{"formula": "Ir2VTi3", "sg": "P-3m1, no. 164", "xc": "r2SCAN", "calculated band gap with spin-orbit coupling [eV]": 0.00}
{"formula": "Fe3CaGe2", "sg": "P6_3/mmc, no. 194", "xc": "HSE06", "calculated band gap [eV]": 0.00}